r2SCAN run on Mg2CdSc6In3 [C2/m], +2.4% biaxial strain in the (100) plane finished: strain perpendicular to the (100) plane = -2.559 %